DFT results

compound  space group  theory  result
KCa4(BO3)3  Ama2  r2SCAN  density of states effective mass for electrons 0.56 m_e; conduction-band effective DOS at room temperature 1.1e+19 cm⁻³; energy offset of the second conduction band from the first 0.57 eV; m<sub>h</sub> 5.1 m_e; m*<sub>DOS</sub>,h 5.4 m_e; N<sub>v</sub> at room temperature 3.1e+20 cm⁻³
C<sub>16</sub>H<sub>16</sub>N<sub>2</sub>O<sub>4</sub>Zn  P2/c  r2SCAN+rVV10  density of states effective mass for electrons 4.7 m_e; conduction-band effective DOS at room temperature 2.6e+20 cm⁻³; energy offset of the second conduction band from the first 0.00 eV; m*<sub>DOS</sub>,h 23 m_e; N<sub>v</sub> at room temperature 2.8e+21 cm⁻³; E(VB) − E(VB−1) 0.00 eV
Na2ZnO2  P21/c  r2SCAN  density of states effective mass for electrons 0.33 m_e; conduction-band effective DOS at room temperature 4.8e+18 cm⁻³; energy offset of the second conduction band from the first 2.60 eV; m<sub>h</sub> 2.9 m_e; m*<sub>DOS</sub>,h 3.3 m_e; N<sub>v</sub> at room temperature 1.5e+20 cm⁻³
HoBiCd2O6  R3  r2SCAN  density of states effective mass for electrons 0.28 m_e; conduction-band effective DOS at room temperature 3.7e+18 cm⁻³; energy offset of the second conduction band from the first 3.21 eV; m<sub>h</sub> 4.4 m_e; m*<sub>DOS</sub>,h 7.3 m_e; N<sub>v</sub> at room temperature 5e+20 cm⁻³
Sr<sub>2</sub>Cu<sub>3</sub>O<sub>4</sub>Br<sub>2</sub>  I4/mmm  r2SCAN  density of states effective mass for electrons 1.8 m_e; conduction-band effective DOS at room temperature 6.1e+19 cm⁻³; E(next same-spin CB) − E(lowest CB) 0.81 eV; separation between E<sub>c</sub>↑ and E<sub>c</sub>↓ 0.03 eV; m<sub>h</sub> 1.4 m_e; m*<sub>DOS</sub>,h 2.0 m_e
Tl3Pu3TiS8  R-3m  r2SCAN+rVV10  density of states effective mass for electrons 0.72 m_e; conduction-band effective DOS at room temperature 1.5e+19 cm⁻³; E(next same-spin CB) − E(lowest CB) 0.23 eV; m<sub>h</sub> 2.2 m_e; m*<sub>DOS</sub>,h 2.4 m_e; N<sub>v</sub> at room temperature 9.5e+19 cm⁻³
lithium lead lanthanum selenide LiPbLaSe<sub>3</sub>  P2<sub>1</sub>/m  r2SCAN+rVV10  density of states effective mass for electrons 2.0 m_e; conduction-band effective DOS at room temperature 7e+19 cm⁻³; energy offset of the second conduction band from the first 0.16 eV; m<sub>h</sub> 0.57 m_e; m*<sub>DOS</sub>,h 0.98 m_e; N<sub>v</sub> at room temperature 2.4e+19 cm⁻³
tin telluride Sn<sub>2</sub>Te<sub>3</sub>  Pnma  r2SCAN+rVV10  density of states effective mass for electrons 1.8 m_e; conduction-band effective DOS at room temperature 5.9e+19 cm⁻³; energy offset of the second conduction band from the first 0.00 eV; m<sub>h</sub> 0.27 m_e; m*<sub>DOS</sub>,h 0.69 m_e; N<sub>v</sub> at room temperature 1.4e+19 cm⁻³
C<sub>20</sub>H<sub>24</sub>N<sub>8</sub>O<sub>6</sub>S<sub>6</sub>  P-1  r2SCAN+rVV10  density of states effective mass for electrons 6.7 m_e; conduction-band effective DOS at room temperature 4.4e+20 cm⁻³; energy offset of the second conduction band from the first 1.33 eV; m<sub>h</sub> 2.2 m_e; m*<sub>DOS</sub>,h 2.6 m_e; N<sub>v</sub> at room temperature 1e+20 cm⁻³
C<sub>22</sub>H<sub>30</sub>N<sub>4</sub>O<sub>12</sub>Zn<sub>3</sub>  P-1  r2SCAN+rVV10  density of states effective mass for electrons 14 m_e; conduction-band effective DOS at room temperature 1.4e+21 cm⁻³; energy offset of the second conduction band from the first 1.99 eV; m<sub>h</sub> 8.6 m_e; m*<sub>DOS</sub>,h 9.6 m_e; N<sub>v</sub> at room temperature 7.5e+20 cm⁻³
silver vanadium selenide Ag<sub>3</sub>VSe<sub>4</sub>  Pmn2<sub>1</sub>  r2SCAN+rVV10  density of states effective mass for electrons 5.6 m_e; conduction-band effective DOS at room temperature 3.3e+20 cm⁻³; energy offset of the second conduction band from the first 0.00 eV; m<sub>h</sub> 0.63 m_e; m*<sub>DOS</sub>,h 0.66 m_e; N<sub>v</sub> at room temperature 1.3e+19 cm⁻³
Ho<sub>3</sub>CuGeS<sub>7</sub>  P6<sub>3</sub>  r2SCAN  density of states effective mass for electrons 1.2 m_e; conduction-band effective DOS at room temperature 3.1e+19 cm⁻³; energy offset of the second conduction band from the first 0.41 eV; m<sub>h</sub> 1.2 m_e; m*<sub>DOS</sub>,h 2.0 m_e; N<sub>v</sub> at room temperature 6.9e+19 cm⁻³